r²SCAN gives the monoclinic Hf2Cr2C3(1 0 0) surface in C2/m (terminated by a half layer of C, with Hf beneath) a work function Φ of 4.59 eV.